Ba3Hf2S7 [I4/mmm]
functional: PET-OMat-S (machine-learned potential)
unit cell volume: 642.0 Å³
number of atoms in the cell: 24

W2O5Cl2 [C2/m]
functional: r2SCAN+D4
unit cell volume (Z = 2): 310.3 Å³